Computed values

We ran r2SCAN on DyRe2Fe10 in Immm (remark: 4f moments left out) and found that its largest site-resolved magnetic moment is 2.93 Bohr magnetons, its saturation magnetization is 1.60 T, its spin polarization ratio at the Fermi energy (absolute value) is 1 % and its E(lowest non-FM order) − E(FM) is 91 meV per magnetic atom.